DFT results

formula & space group & theory & result \\
\hline
Ir$_4$Be$_3$Si & #139 & r²SCAN & unit cell volume (Z = 2) 180.8 Å³ \\
tungsten(IV) oxide (WO$_2$) & #225 & r²SCAN & unit-cell volume (12 atoms) 117.9 Å³ \\